Computed values

rhombohedral GeTe(11-20) with an InGaAs2(100) [zincblende (110)] overlayer was studied in r2SCAN+rVV10 with HSE06 band edges, where its band offset CBM(InGaAs2) − CBM(GeTe) equals -0.75 eV.
CuAlS2(110) with a CuGaS2(110) overlayer was studied in r2SCAN+rVV10 (remark: this method missed its lab check), where its band offset CBM(CuGaS2) − CBM(CuAlS2) equals -0.75 eV.